InO$_{19}$Ta$_7$ (P$\bar{6}$c2), evaluated at temperature T = 300 K by r2SCAN meta-GGA → third-order anharmonic force in classically sampled thermal configurations as a percent of the harmonic force 12, % of heat-carrying phonon scattering from 4ph processes 15, percentage of lattice thermal conductivity from wave-like tunnelling 56
Sr5V3O13 (P63/m) by r2SCAN meta-GGA → mean force-constant self-term for Sr 108 N/m, mean force-constant self-term for V 836 N/m, mean force-constant self-term for O 218 N/m
Sb$_3$Sn (R$\bar{3}$m), +1% uniaxial strain parallel to [11$\bar{2}$0] by r2SCAN meta-GGA → cell volume per atom 30.8 A^3/atom
Rb2Cu2ZrTe4 (C222) by r2SCAN+rVV10 → electron band mass 0.65 m0